Calculated properties

We ran r²SCAN+rVV10 on monoclinic niobium triselenide (001) on rhombohedral barium titanate (11-20) and found that its minimum atom–atom distance between film and substrate is 2.13 Å and its interfacial dipole energy is 0.66 eV.
We ran r²SCAN on WVTa6 (I4/mmm, No. 139) and found that its theoretical E_gap is 0.0 eV.
When In2Ir2Ba (I4/mmm, No. 139) is calculated with r²SCAN (remark: metallic, and in good metals electrons carry most of the heat), the K/G is 3.16, the speed of longitudinal sound waves is 3.65 km s⁻¹, the sound velocity vT (shear mode) is 1.72 km s⁻¹, the average sound velocity is 1.94 km s⁻¹, the Debye characteristic temperature is 201 K and the minimum lattice thermal conductivity is 0.48 W/m·K.
When hexagonal yttrium indium oxide (11-20) on cubic beryllium telluride (110) is calculated with r²SCAN+rVV10, the work of separation is 1.07 J m-2, the minimum atom–atom distance between film and substrate is 1.51 Å and the interfacial dipole energy is -1.14 eV.
When In2AuCuTe4 (I-4, No. 82) is calculated with r²SCAN+rVV10 (remark: may be too low, without LO-TO splitting), the highest lattice vibrational frequency is 178 1/cm.
When ScAcTeO6 (P312, No. 149) (+2% [0001] uniaxial strain) is calculated with MACE-MPA-0+D3(BJ) (machine-learned potential) (remark: without LO-TO splitting), the highest-frequency Γ mode without LO–TO splitting is 675 1/cm.
When AlNaH3BP2O10 (C2/c, No. 15) is calculated with r²SCAN (remark: has imaginary modes; without LO-TO splitting), the highest-frequency Γ mode without LO–TO splitting is 3571 1/cm.
We ran r²SCAN on CuMg2InS4 (I-42m) and found that its one-dimensional √⟨u²⟩ for In at 0 K is 4.1 pm and its one-dimensional √⟨u²⟩ for In at 300 K is 10.4 pm.